Computed values

Task: estimate the DFT-r2SCAN result for CsGa<sub>3</sub> (space group I-4m2).
Answer: electron density of states mass 0.57 m_e, effective density of conduction states at 300 K 1.1e+19 per cm³, distance to the next conduction band 0.60 eV, hole mass 0.23 m_e, hole density of states mass 1.7 m_e and effective density of valence states at 300 K 5.8e+19 per cm³

Q: What does r2SCAN+rVV10 give for Rb2Sn2BiSb (space group P3m1)?
A: The electron density of states mass is 0.11 m_e, the effective density of conduction states at 300 K is 9.2e+17 per cm³, the distance to the next conduction band is 0.49 eV, the hole mass is 0.27 m_e, the hole density of states mass is 0.79 m_e and the effective density of valence states at 300 K is 1.8e+19 per cm³.

Task: estimate the DFT-r2SCAN result for NaGd<sub>2</sub>CuS<sub>4</sub> (space group Cmcm).
Answer: electron density of states mass 1.3 m_e, effective density of conduction states at 300 K 3.9e+19 per cm³, distance to the next conduction band of its spin 0.00 eV, hole mass 1.1 m_e, hole density of states mass 2.0 m_e and effective density of valence states at 300 K 7e+19 per cm³

Q: What does r2SCAN+rVV10 give for Rb₂HgSnTe₄ (space group No. 121)?
A: The electron density of states mass is 0.28 m_e, the effective density of conduction states at 300 K is 3.8e+18 per cm³, the distance to the next conduction band is 2.07 eV, the hole mass is 0.96 m_e, the hole density of states mass is 2.6 m_e and the effective density of valence states at 300 K is 1.1e+20 per cm³.

Q: What does r2SCAN+rVV10 give for Tl3CePm2S6 (space group C2/m)?
A: The electron density of states mass is 6.1 m_e, the effective density of conduction states at 300 K is 3.7e+20 per cm³, the distance to the next conduction band of its spin is 0.00 eV, the distance to the conduction bottom of the other spin is 0.15 eV, the hole density of states mass is 20 m_e and the effective density of valence states at 300 K is 2.2e+21 per cm³.

Task: estimate the DFT-r2SCAN result for Y<sub>3</sub>O<sub>3</sub>S (space group R-3).
Answer: electron density of states mass 0.64 m_e, effective density of conduction states at 300 K 1.3e+19 per cm³, distance to the next conduction band 0.16 eV, hole mass 3.7 m_e, hole density of states mass 12 m_e and effective density of valence states at 300 K 9.8e+20 per cm³

Task: estimate the DFT-r2SCAN result for HoCrO<sub>4</sub>Br (space group C2/m).
Answer: electron density of states mass 8.6 m_e, effective density of conduction states at 300 K 6.3e+20 per cm³, distance to the next conduction band 0.01 eV, hole mass 0.94 m_e, hole density of states mass 6.7 m_e and effective density of valence states at 300 K 4.4e+20 per cm³

Task: estimate the r2SCAN+U result for Ce(SO<sub>4</sub>)(OH) (space group P2<sub>1</sub>/c).
Answer: electron density of states mass 31 m_e, effective density of conduction states at 300 K 4.2e+21 per cm³, distance to the next conduction band of its spin 0.00 eV, distance to the conduction bottom of the other spin 0.75 eV, hole density of states mass 34 m_e and effective density of valence states at 300 K 5.1e+21 per cm³

Task: estimate the DFT-r2SCAN result for NaAcF4 (space group P4/mmm).
Answer: electron density of states mass 0.53 m_e, effective density of conduction states at 300 K 9.6e+18 per cm³, distance to the next conduction band 1.25 eV, hole mass 3.3 m_e, hole density of states mass 7.0 m_e and effective density of valence states at 300 K 4.6e+20 per cm³

Task: estimate the r2SCAN+rVV10 result for Sm(OH)2Br (space group P21/m).
Answer: electron density of states mass 0.94 m_e, effective density of conduction states at 300 K 2.3e+19 per cm³, distance to the next conduction band 0.79 eV, hole mass 1.5 m_e, hole density of states mass 2.2 m_e and effective density of valence states at 300 K 8.5e+19 per cm³

Task: estimate the r2SCAN+rVV10 result for Rb<sub>4</sub>TeS (space group P4/mmm).
Answer: electron density of states mass 0.34 m_e, effective density of conduction states at 300 K 5.1e+18 per cm³, distance to the next conduction band 0.86 eV, hole mass 6.9 m_e, hole density of states mass 13 m_e and effective density of valence states at 300 K 1.2e+21 per cm³

Task: estimate the DFT-r2SCAN result for Sm<sub>3</sub>AgSiS<sub>7</sub> (space group P6<sub>3</sub>).
Answer: electron density of states mass 1.6 m_e, effective density of conduction states at 300 K 4.9e+19 per cm³, distance to the next conduction band 0.53 eV, hole mass 1.3 m_e, hole density of states mass 2.1 m_e and effective density of valence states at 300 K 7.7e+19 per cm³

Q: What does r2SCAN+U give for Tl<sub>2</sub>BiFeO<sub>6</sub> (space group C2/c)?
A: The electron density of states mass is 3.8 m_e, the effective density of conduction states at 300 K is 1.8e+20 per cm³, the distance to the next conduction band of its spin is 0.06 eV, the hole mass is 5.3 m_e, the hole density of states mass is 10 m_e and the effective density of valence states at 300 K is 8e+20 per cm³.

Q: What does DFT-r2SCAN give for Li2PbUO6 (space group R3)?
A: The electron density of states mass is 1.7 m_e, the effective density of conduction states at 300 K is 5.5e+19 per cm³, the distance to the next conduction band is 0.31 eV, the hole mass is 1.5 m_e, the hole density of states mass is 4.4 m_e and the effective density of valence states at 300 K is 2.3e+20 per cm³.

Q: What does DFT-r2SCAN give for PrBO<sub>3</sub> (space group Pnma)?
A: The electron density of states mass is 3.7 m_e, the effective density of conduction states at 300 K is 1.8e+20 per cm³, the distance to the next conduction band is 0.00 eV, the hole mass is 1.3 m_e, the hole density of states mass is 3.5 m_e and the effective density of valence states at 300 K is 1.7e+20 per cm³.

Q: What does DFT-r2SCAN give for Na<sub>2</sub>USnS<sub>4</sub> (space group P2/m)?
A: The electron density of states mass is 6.2 m_e, the effective density of conduction states at 300 K is 3.8e+20 per cm³, the distance to the next conduction band of its spin is 0.07 eV, the hole mass is 2.3 m_e, the hole density of states mass is 5.6 m_e and the effective density of valence states at 300 K is 3.3e+20 per cm³.

Task: estimate the r2SCAN+U result for LaNiO<sub>2</sub>(O<sub>2</sub>) (space group P-1).
Answer: electron density of states mass 4.3 m_e, effective density of conduction states at 300 K 2.3e+20 per cm³, distance to the next conduction band of its spin 0.22 eV, hole mass 2.1 m_e, hole density of states mass 2.4 m_e and effective density of valence states at 300 K 9.4e+19 per cm³

Q: What does DFT-r2SCAN give for Ba(N3)Cl (space group P21/m)?
A: The electron density of states mass is 1.1 m_e, the effective density of conduction states at 300 K is 3e+19 per cm³, the distance to the next conduction band is 0.40 eV, the hole mass is 7.9 m_e, the hole density of states mass is 12 m_e and the effective density of valence states at 300 K is 1.1e+21 per cm³.

Task: estimate the DFT-r2SCAN result for EuGaTeO6 (space group P-31c).
Answer: electron density of states mass 11 m_e, effective density of conduction states at 300 K 9.7e+20 per cm³, distance to the next conduction band of its spin 0.00 eV, distance to the conduction bottom of the other spin 3.34 eV, hole mass 4.6 m_e and hole density of states mass 5.2 m_e

Task: estimate the r2SCAN+rVV10 result for K<sub>4</sub>NaI<sub>5</sub> (space group R-3m).
Answer: electron density of states mass 0.33 m_e, effective density of conduction states at 300 K 4.7e+18 per cm³, distance to the next conduction band 0.49 eV, hole mass 4.5 m_e, hole density of states mass 5.0 m_e and effective density of valence states at 300 K 2.8e+20 per cm³

Task: estimate the r2SCAN+rVV10 result for Li<sub>3</sub>VSe<sub>2</sub>S<sub>2</sub> (space group Cmm2).
Answer: electron density of states mass 3.4 m_e, effective density of conduction states at 300 K 1.6e+20 per cm³, distance to the next conduction band 0.00 eV, hole mass 2.0 m_e, hole density of states mass 3.3 m_e and effective density of valence states at 300 K 1.5e+20 per cm³

Q: What does r2SCAN+rVV10 give for KLu(C<sub>2</sub>O<sub>4</sub>)<sub>2</sub>·4H<sub>2</sub>O (space group I4<sub>1</sub>/a)?
A: The electron density of states mass is 5.2 m_e, the effective density of conduction states at 300 K is 3e+20 per cm³, the distance to the next conduction band is 0.02 eV, the hole mass is 4.8 m_e, the hole density of states mass is 15 m_e and the effective density of valence states at 300 K is 1.4e+21 per cm³.

Q: What does r2SCAN+rVV10 give for Fr2KScBr6 (space group Fm-3m)?
A: The electron density of states mass is 8.2 m_e, the effective density of conduction states at 300 K is 5.8e+20 per cm³, the distance to the next conduction band is 0.00 eV, the hole mass is 2.3 m_e, the hole density of states mass is 8.3 m_e and the effective density of valence states at 300 K is 6e+20 per cm³.

Task: estimate the DFT-r2SCAN result for K<sub>2</sub>Tl<sub>4</sub>O<sub>7</sub> (space group P-31m).
Answer: electron density of states mass 0.21 m_e, effective density of conduction states at 300 K 2.4e+18 per cm³, distance to the next conduction band 3.01 eV, hole mass 3.0 m_e, hole density of states mass 7.5 m_e and effective density of valence states at 300 K 5.1e+20 per cm³

Task: estimate the r2SCAN+U result for Rb<sub>2</sub>VO(P<sub>2</sub>O<sub>7</sub>) (space group Pnma).
Answer: electron density of states mass 6.5 m_e, effective density of conduction states at 300 K 4.2e+20 per cm³, distance to the next conduction band of its spin 0.00 eV, distance to the conduction bottom of the other spin 0.71 eV, hole mass 14 m_e and hole density of states mass 8.0 m_e

Q: What does DFT-r2SCAN give for Y<sub>2</sub>Cu<sub>2</sub>O<sub>5</sub> (space group Pnma)?
A: The electron density of states mass is 6.6 m_e, the effective density of conduction states at 300 K is 4.3e+20 per cm³, the distance to the next conduction band of its spin is 0.00 eV, the hole mass is 6.1 m_e, the hole density of states mass is 8.0 m_e and the effective density of valence states at 300 K is 5.7e+20 per cm³.

Task: estimate the r2SCAN+rVV10 result for GdGePO (space group R-3m).
Answer: electron density of states mass 2.3 m_e, effective density of conduction states at 300 K 8.5e+19 per cm³, distance to the next conduction band of its spin 0.01 eV, hole mass 0.86 m_e, hole density of states mass 1.7 m_e and effective density of valence states at 300 K 5.8e+19 per cm³

Task: estimate the DFT-r2SCAN result for Eu2BN2I (space group R-3m).
Answer: electron density of states mass 0.40 m_e, effective density of conduction states at 300 K 6.4e+18 per cm³, distance to the next conduction band of its spin 1.69 eV, distance to the conduction bottom of the other spin 0.06 eV, hole mass 16 m_e and hole density of states mass 19 m_e

Task: estimate the r2SCAN+U result for Na<sub>2</sub>MnGeO<sub>4</sub> (space group Pc).
Answer: electron density of states mass 0.41 m_e, effective density of conduction states at 300 K 6.6e+18 per cm³, distance to the next conduction band of its spin 2.63 eV, hole mass 27 m_e, hole density of states mass 18 m_e and effective density of valence states at 300 K 1.9e+21 per cm³

Q: What does DFT-r2SCAN give for Nd(SO4)(OH) (space group P21/c)?
A: The electron density of states mass is 2.5 m_e, the effective density of conduction states at 300 K is 1e+20 per cm³, the distance to the next conduction band is 0.00 eV, the hole mass is 3.4 m_e, the hole density of states mass is 6.3 m_e and the effective density of valence states at 300 K is 4e+20 per cm³.

Q: What does DFT-r2SCAN give for Li<sub>2</sub>AgRhF<sub>8</sub> (space group Cmmm)?
A: The electron density of states mass is 19 m_e, the effective density of conduction states at 300 K is 2e+21 per cm³, the distance to the next conduction band of its spin is 0.66 eV, the hole mass is 3.7 m_e, the hole density of states mass is 6.1 m_e and the effective density of valence states at 300 K is 3.8e+20 per cm³.

Q: What does r2SCAN+rVV10 give for C<sub>4</sub>H<sub>4</sub>BrN<sub>2</sub>O<sub>3</sub>Rb (space group P2<sub>1</sub>/c)?
A: The electron density of states mass is 9.6 m_e, the effective density of conduction states at 300 K is 7.4e+20 per cm³, the distance to the next conduction band is 0.00 eV, the hole mass is 18 m_e, the hole density of states mass is 9.6 m_e and the effective density of valence states at 300 K is 7.5e+20 per cm³.